| Compound | Space group | Theory | Result |
|---|---|---|---|
| Zr2MoAu | Fm-3m | r2SCAN+D3(BJ)-ATM+SOC | unit cell volume (Z = 4) 301.6 Å³ |
| KNaMg2P2 | P4mm | PET-MAD-S 1.6+D3(BJ) (machine-learned potential) | volume of the unit cell (6 atoms) 136.1 Å³ |
| Bi<sub>2</sub>O<sub>3</sub> | Fd-3m | rev-vdW-DF2 | volume of the conventional unit cell (Z = 16) 1424 Å³ |
| Sb2Ga2Se3Te3 | R3m | rev-vdW-DF2 | volume of the unit cell (hexagonal axes, 30 atoms) 812.5 Å³ |
| Al | Fm-3m | DFT (PBE) | cell volume (4 atoms) 65.55 Å³ |
| Mg<sub>2</sub>AuGe | F-43m | r2SCAN meta-GGA | cell volume V 295.5 Å³; number of formula units Z 4 |
| TlMgAlCl<sub>6</sub> | P312 | vdW-DF2 | volume of the unit cell (Z = 1) 255.2 Å³ |
| VRu<sub>2</sub>IrO<sub>8</sub> | Cmm2 | PET-OMat-S (machine-learned potential) | cell volume V (Z = 2) 256.2 Å³ |
| Mg<sub>3</sub>Pd<sub>4</sub>Al<sub>2</sub> | P-3m1 | r2SCAN meta-GGA | volume of the unit cell 138.5 Å³; number of atoms in the cell 9 |
| Al8P5Bi2As | Pm | DFT (PBEsol) | unit cell volume 369.3 Å³; number of formula units Z 1 |
| MgBi<sub>2</sub> | I4<sub>1</sub>22 | r2SCAN meta-GGA | volume of the conventional unit cell (12 atoms) 403.1 Å³ |
| NaRh<sub>2</sub>As<sub>2</sub> | I4/mmm | r2SCAN+rVV10 | volume of the conventional unit cell (10 atoms) 187.5 Å³ |